According to r2SCAN, MnCo2Ga4 [Cmmm] has a net magnetization of 0.00 Bohr magnetons per atom.
At the r2SCAN level, MnWN2 [P6_3/mmc, hexagonal] shows a net magnetization of 0.00 Bohr magnetons per atom.